Simulation summary

ZrCoRu2B (P4/mmm)
functional: DFT-r2SCAN
resistivity × MFP, worst axis: 20.0 ×10⁻¹⁶ Ω m²

FePt4 (R-3m)
functional: DFT-r2SCAN
resistivity × MFP, worst axis: 13.3 ×10⁻¹⁶ Ω m²
charge-current spin polarization Pj: 4 %

EuRhAl4Si2 (P4/mmm)
functional: DFT-r2SCAN
resistivity × MFP, worst axis: 31.2 ×10⁻¹⁶ Ω m²

Fe4Ir3Pd (Pmmm)
functional: DFT-r2SCAN
resistivity × MFP, worst axis: 29.3 ×10⁻¹⁶ Ω m²

Ti2Fe3Sn2 (R3m)
functional: DFT-r2SCAN
resistivity × MFP, worst axis: 77.4 ×10⁻¹⁶ Ω m²

YRh2Si2 (P4/nmm)
functional: DFT-r2SCAN
resistivity × MFP, worst axis: 24.0 ×10⁻¹⁶ Ω m²

LaAuIn4 (Cmcm)
functional: DFT-r2SCAN
resistivity × MFP, worst axis: 24.6 ×10⁻¹⁶ Ω m²

GdCo2In (Pmma)
functional: DFT-r2SCAN
resistivity × MFP, worst axis: 57.7 ×10⁻¹⁶ Ω m²

LaTiPt2Cu (I-4m2)
functional: DFT-r2SCAN
resistivity × MFP, worst axis: 24.4 ×10⁻¹⁶ Ω m²

NbPd2Al3 (P4/mmm)
functional: DFT-r2SCAN
resistivity × MFP, worst axis: 15.1 ×10⁻¹⁶ Ω m²

Nb2Ni2In (P4/mbm)
functional: DFT-r2SCAN
resistivity × MFP, worst axis: 30.2 ×10⁻¹⁶ Ω m²

Ca2GaBiAs (P2_1/m)
functional: r²SCAN+rVV10
resistivity × MFP, worst axis: 81.4 ×10⁻¹⁶ Ω m²

Pd5SbSe (P4/mmm)
functional: DFT-r2SCAN
resistivity × MFP, worst axis: 15.6 ×10⁻¹⁶ Ω m²

SrZn5 (P6/mmm)
functional: DFT-r2SCAN
resistivity × MFP, worst axis: 14.5 ×10⁻¹⁶ Ω m²

Ca2Pd2Hg (Immm)
functional: DFT-r2SCAN
resistivity × MFP, worst axis: 19.7 ×10⁻¹⁶ Ω m²

Ca2Au6Si3 (P-62m)
functional: DFT-r2SCAN
resistivity × MFP, worst axis: 25.0 ×10⁻¹⁶ Ω m²

YZnAl (Pnma)
functional: DFT-r2SCAN
resistivity × MFP, worst axis: 24.5 ×10⁻¹⁶ Ω m²
charge-current spin polarization Pj: 12 %

ScTa2NbC4 (P2/m)
functional: DFT-r2SCAN
resistivity × MFP, worst axis: 13.5 ×10⁻¹⁶ Ω m²

PdPtBi4 (P21/c)
functional: r²SCAN+rVV10
resistivity × MFP, worst axis: 27.5 ×10⁻¹⁶ Ω m²

Zr2RuCu (P4/mmm)
functional: DFT-r2SCAN
resistivity × MFP, worst axis: 10.6 ×10⁻¹⁶ Ω m²

Sc11Pd4Ga9 (Cmmm)
functional: DFT-r2SCAN
resistivity × MFP, worst axis: 52.5 ×10⁻¹⁶ Ω m²
charge-current spin polarization Pj: -3 %

Ca6PdGe2 (P-62m)
functional: DFT-r2SCAN
resistivity × MFP, worst axis: 52.5 ×10⁻¹⁶ Ω m²
charge-current spin polarization Pj: 0.0 %

FeNi12Zn3 (P4/mmm)
functional: DFT-r2SCAN
resistivity × MFP, worst axis: 12.7 ×10⁻¹⁶ Ω m²
charge-current spin polarization Pj: 52 %

CrRh (Cmmm)
functional: DFT-r2SCAN
resistivity × MFP, worst axis: 17.8 ×10⁻¹⁶ Ω m²

Ti4GeSi (P4/mcc)
functional: DFT-r2SCAN
resistivity × MFP, worst axis: 28.7 ×10⁻¹⁶ Ω m²

Sc2PdCuIn4 (Amm2)
functional: DFT-r2SCAN
resistivity × MFP, worst axis: 25.9 ×10⁻¹⁶ Ω m²

LaPd5As2 (Immm)
functional: DFT-r2SCAN
resistivity × MFP, worst axis: 23.5 ×10⁻¹⁶ Ω m²

Hf4C2TeSe (P-6m2)
functional: DFT-r2SCAN
resistivity × MFP, worst axis: 53.7 ×10⁻¹⁶ Ω m²

LaRuGe (P4/nmm)
functional: DFT-r2SCAN
resistivity × MFP, worst axis: 18.4 ×10⁻¹⁶ Ω m²

Pt3Sn (P6_3/mmc)
functional: DFT-r2SCAN
resistivity × MFP, worst axis: 28.8 ×10⁻¹⁶ Ω m²

Sr3InO (C2/c)
functional: r²SCAN+rVV10
resistivity × MFP, worst axis: 246 ×10⁻¹⁶ Ω m²

SrFe2Ge2 (C2/m)
functional: DFT-r2SCAN
resistivity × MFP, worst axis: 59.6 ×10⁻¹⁶ Ω m²